compound & space group & functional & result \\
\hline
Li₂SrCaSb₂ & P3̄m1 & r²SCAN+rVV10 & distance between the nearest lithium and antimony atoms 2.76 angstrom; distance between the nearest lithium and calcium atoms 3.15 angstrom; distance between the nearest strontium and antimony atoms 3.47 angstrom \\
Sr₂Cu₃Au & Fmmm & r²SCAN & Cu–Cu nearest-neighbor distance 2.42 angstrom; distance between the nearest copper and gold atoms 2.59 angstrom; distance between the nearest strontium and copper atoms 3.21 angstrom; distance between the nearest strontium and gold atoms 3.26 angstrom \\
LaNi₄Pd₈ & I4/mmm & r²SCAN & Ni–Ni nearest-neighbor distance 2.51 angstrom; distance between the nearest nickel and palladium atoms 2.55 angstrom; distance between the nearest lanthanum and palladium atoms 3.06 angstrom \\
Y₂PtGe₃ & Fmmm & r²SCAN & distance between the nearest platinum and germanium atoms 2.40 angstrom; distance between the nearest yttrium and platinum atoms 3.16 angstrom; distance between the nearest yttrium and germanium atoms 3.17 angstrom \\